DFT results

When Sc3In3ZrSe8 (R-3m) is calculated with r2SCAN+rVV10, the vibrational entropy S_vib at T = 50 K is 100 J/(mol K), the vibrational entropy S_vib at T = 100 K is 250 J/(mol K), the vibrational entropy S_vib at T = 200 K is 468 J/(mol K), the vibrational entropy S_vib at T = 298 K is 609 J/(mol K), the vibrational entropy S_vib at T = 600 K is 864 J/(mol K) and the vibrational entropy S_vib at T = 1000 K is 1054 J/(mol K).
We ran DFT-r2SCAN on V2Ca2O7 (P-1, triclinic) and found that its vibrational entropy S_vib at T = 50 K is 12 J/(mol K), its vibrational entropy S_vib at T = 100 K is 52 J/(mol K), its vibrational entropy S_vib at T = 200 K is 140 J/(mol K), its vibrational entropy S_vib at T = 298 K is 213 J/(mol K), its vibrational entropy S_vib at T = 600 K is 374 J/(mol K) and its vibrational entropy S_vib at T = 1000 K is 506 J/(mol K). Experiment gives V2Ca2O7 (P-1) a standard entropy of 52.7 cal/(mol K) (298 K).
We ran DFT-r2SCAN on SnBiLaO6 (P-31c, trigonal) and found that its vibrational entropy S_vib at T = 50 K is 18.9 J/(mol K), its vibrational entropy S_vib at T = 100 K is 57.6 J/(mol K), its vibrational entropy S_vib at T = 200 K is 134.1 J/(mol K), its vibrational entropy S_vib at T = 298 K is 198.0 J/(mol K), its vibrational entropy S_vib at T = 600 K is 335.7 J/(mol K) and its vibrational entropy S_vib at T = 1000 K is 446.4 J/(mol K).
We ran DFT-r2SCAN on Ge2B2O5 (P1, triclinic) and found that its vibrational entropy S_vib at T = 50 K is 10.8 J/(mol K), its vibrational entropy S_vib at T = 100 K is 38.7 J/(mol K), its vibrational entropy S_vib at T = 200 K is 94.5 J/(mol K), its vibrational entropy S_vib at T = 298 K is 143.1 J/(mol K), its vibrational entropy S_vib at T = 600 K is 260.1 J/(mol K) and its vibrational entropy S_vib at T = 1000 K is 362.7 J/(mol K).